DFT results

At the MACE-MPA-0 (machine-learned potential) level, TiHf3O8 (space group Pm-3m) shows a unit cell volume of 126.5 Å³ and a number of formula units Z of 1.